zircon-type scandium(III) phosphate, temperature: 300 / r2SCAN / lattice thermal conductivity along the c axis at room temperature (BTE, r2SCAN): 22.03 W m⁻¹ K⁻¹
Ru3Ir2Co (P-3m1), (10-10) surface, 6.9 Å film / r2SCAN / DOS within ~0.2 eV of E$_{F}$: 1.171 states/eV per atom / electron spin polarization in an energy window around E$_{F}$: -8.82 % / largest local magnetic moment (spin contribution): 1.969 μ_B
ZnAgScLa (F$\bar{4}$3m) / r2SCAN / bulk modulus: 64 GPa
FeSc$_{4}$Si (I422) / r2SCAN / bulk modulus: 76 GPa
Eu3SbO6 (R-3) / r2SCAN / mean Eu Bader volume: 18.0 Å3 / mean Sb Bader volume: 9.2 Å3 / mean O Bader volume: 15.6 Å3
TaW5Mo4 (P4/mmm), +1.5% biaxial strain in the (001) plane / r²SCAN-L (remark: doubtful) / DOS within ~0.2 eV of E$_{F}$: 0.544 states/eV per atom
SnCa$_{3}$H$_{2}$ (Cmcm) / r2SCAN / energy separation ΔE to the next valence band: 0.13 eV
Si (001)/Mg interface / r²SCAN with HSE06 band edges / n-type SBH: 0.236 eV / p-type SBH: 0.883 eV; vs expt.: Mg on Si: Schottky barrier for electrons = 0.6 eV (300 K, n-type, highest reported value), Schottky barrier for holes = 0.56 eV (single crystal, (111) face, p-type, C-V)
SrAl3 (P63/mmc) / r2SCAN / ratio of absorption cross-section to particle volume for a small sphere suspended in water at wavelengths of 400 to 700 nm: 13 μm²/μm³ / ratio of absorption cross-section to particle volume for a small sphere suspended in water at wavelengths of 700 to 1350 nm: 3.6 μm²/μm³
Hg$_{4}$MgS$_{2}$Se$_{3}$ (Imm2) / r2SCAN / cell volume per atom: 27.5 Å³ per atom
InGeS$_{3}$ (P$\bar{3}$1m) / r²SCAN+rVV10 / nearest-neighbour Ge–S distance: 2.22 Å / nearest-neighbour In–S distance: 2.67 Å
Ir$_{4}$LaGe$_{6}$ (I$\bar{4}$2m) / r2SCAN / calculated band gap E$_{g}$: 0.00 eV